| Compound | Space group | Case | measured | Theory | Result |
|---|---|---|---|---|---|
| Nb6 Rh1 | Cmmm, #65 | - | - | DFT (PBE) | density 8.66 g/cm³; energy above competing phases 137 meV/atom; cohesive energy 6.84 eV/atom; states at Fermi level 1.02 per eV per atom |
| Al3 Ca1 Zn2 | P6/mmm, #191 | - | - | DFT (r2SCAN) | density 3.73 g/cm³; energy above competing phases 64 meV/atom; cohesive energy 2.85 eV/atom; states at Fermi level 0.43 per eV per atom |
| Be3 Co4 | R-3, #148 | - | - | DFT (r2SCAN) | density 6.96 g/cm³; energy above competing phases 24 meV/atom; cohesive energy 4.46 eV/atom; states at Fermi level 0.75 per eV per atom |
| N2 Nb1 Zr1 | P-6m2, #187 | - | - | DFT (PBEsol) | density 7.970 g/cm³; mean distance to the nearest neighbour 2.215 Å; lattice constant a 3.042 Å; lattice constant c 5.516 Å; mean distance from the Zr site to its 6 nearest neighbours 2.269 Å |
| N6 Si2 Ta3 | P-3m1, #164 | - | - | r2SCAN+rVV10 | density 9.79 g/cm³; energy above competing phases 154 meV/atom; cohesive energy 6.99 eV/atom; states at Fermi level 0.23 per eV per atom |
| Ca1 N2 Ta1 | P63/mmc, #194 | - | - | DFT (r2SCAN) | density 8.61 g/cm³; energy above competing phases 41 meV/atom; cohesive energy 6.31 eV/atom; states at Fermi level 0.33 per eV per atom |
| NpPtGa5 | P4/mmm | - | - | DFT (r2SCAN) | density 10.06 g/cm³; energy above competing phases -12 meV/atom; cohesive energy 4.04 eV/atom; states at Fermi level 0.34 per eV per atom |
| L21 ScPd2Al | - | - | - | DFT (PBE) | density 7.26 g/cm³; energy above competing phases -40 meV/atom; cohesive energy 4.68 eV/atom; states at Fermi level 0.50 per eV per atom |
| K1 Mo1 O6 Re1 | P4/mmm, #123 | non-spin-polarized | - | DFT (r2SCAN) | density 6.13 g/cm³; cohesive energy 5.46 eV/atom; states at Fermi level 0.238 per eV per atom |
| Br1 Cl5 Na2 | C2/m, #12 | - | - | r2SCAN+rVV10 | density 2.35 g/cm³; energy above competing phases 49 meV/atom; cohesive energy 2.40 eV/atom |
| B1 F4 K1 | I-4, #82 | - | B1 F4 K1 (orthorhombic, Pnma): density = 2.505 g/cm³ | DFT (PBE) | density 2.25 g/cm³; energy above competing phases 30 meV/atom; cohesive energy 4.95 eV/atom |
| Cd1 Cu2 La2 | P4/mbm, #127 | - | - | DFT (PBEsol) | density 7.44 g/cm³; states at Fermi level 0.90 per eV per atom |
| Cu1 Hg1 O2 | C2/m, #12 | - | - | r2SCAN+rVV10 | density 9.15 g/cm³; energy above competing phases 29 meV/atom; cohesive energy 3.23 eV/atom |
| Fe1 Mn1 Ti1 | Cmcm, #63 | - | - | DFT (r2SCAN) | density 6.53 g/cm³; cohesive energy 4.32 eV/atom; states at Fermi level 0.577 per eV per atom |
| Cs2 O3 Sn2 | P21, #4 | - | Cs2 O3 Sn2 (orthorhombic, Pnma): density = 4.84 g/cm³ | DFT (r2SCAN) | density 4.96 g/cm³; energy above competing phases 39 meV/atom; cohesive energy 3.88 eV/atom |
| Mn(CN2)2 | P-3m1 | - | - | r2SCAN+rVV10 | density 2.86 g/cm³; energy above competing phases 487 meV/atom; cohesive energy 5.16 eV/atom |
| Ba3 P2 Se8 | C2/c, #15 | - | - | r2SCAN+rVV10 | density 4.82 g/cm³; energy above competing phases 14 meV/atom; cohesive energy 4.02 eV/atom |
| Eu1 H2 Lu1 O4 | P21/m, #11 | - | - | r2SCAN+rVV10 | density 7.47 g/cm³; energy above competing phases 7 meV/atom; cohesive energy 5.55 eV/atom |
| Na1 Sb1 Se2 | P21/c, #14 | - | Na1 Sb1 Se2 (β, NaCl type, high-temperature modification, Fm-3m): density = 4.68 g/cm³ (directly measured, not X-ray density) | DFT (r2SCAN) | density 4.45 g/cm³; energy above competing phases 14 meV/atom; cohesive energy 2.91 eV/atom |
| N1 Os2 Re2 | P63/mmc, #194 | - | - | DFT (r2SCAN) | density 20.44 g/cm³; cohesive energy 7.25 eV/atom; states at Fermi level 0.435 per eV per atom |
| Gd2 Mg1 Pb2 | P4/mbm, #127 | - | - | DFT (r2SCAN) | density 8.88 g/cm³; cohesive energy 3.63 eV/atom; states at Fermi level 0.27 per eV per atom |
| C2 Hf1 W1 | P63/mmc, #194 | - | - | DFT (r2SCAN) | density 14.35 g/cm³; cohesive energy 8.00 eV/atom; states at Fermi level 0.025 per eV per atom |
| Cs1 Cu2 I3 | Cmcm, #63 | - | density = 5.01 g/cm³ (single crystal) | DFT (r2SCAN) | density 4.96 g/cm³; energy above competing phases 1 meV/atom; cohesive energy 2.78 eV/atom |
| Ba1 P2 Zr1 | R-3m, #166 | - | - | DFT (r2SCAN) | density 4.82 g/cm³; energy above competing phases 39 meV/atom; cohesive energy 4.98 eV/atom; states at Fermi level 0.12 per eV per atom |
| B1 Li1 O3 Pb1 | P3, #143 | - | - | DFT (r2SCAN) | density 5.12 g/cm³; energy above competing phases 44 meV/atom; cohesive energy 5.26 eV/atom |
| C2 Ni1 Th2 | I4/mmm, #139 | - | - | DFT (r2SCAN) | density 10.39 g/cm³; energy above competing phases -56 meV/atom; cohesive energy 6.82 eV/atom; states at Fermi level 0.26 per eV per atom |
| Cs1 Pb1 Sb1 | Cmc21, #36 | - | - | r2SCAN+rVV10 | density 6.51 g/cm³; cohesive energy 2.70 eV/atom |
| Mn2 O6 Ti1 | P42/mnm, #136 | - | - | DFT (r2SCAN) | density 4.88 g/cm³; energy above competing phases 18 meV/atom; cohesive energy 5.56 eV/atom |
| CsMgH3 | R-3m | - | - | DFT (r2SCAN) | density 3.20 g/cm³; energy above competing phases -1 meV/atom; cohesive energy 2.21 eV/atom |
| Cs2 H6 Li1 Y1 | Fm-3m, #225 | - | - | r2SCAN+rVV10 | density 3.44 g/cm³; energy above competing phases 122 meV/atom; cohesive energy 2.54 eV/atom |
| Na4 O12 Si5 | Ima2, #46 | - | - | r2SCAN+rVV10 | density 2.50 g/cm³; energy above competing phases 11 meV/atom; cohesive energy 5.78 eV/atom |
| F4 Li11 O9 Ta3 | Cm, #8 | - | - | r2SCAN+rVV10 | density 5.65 g/cm³; energy above competing phases 37 meV/atom; cohesive energy 5.41 eV/atom |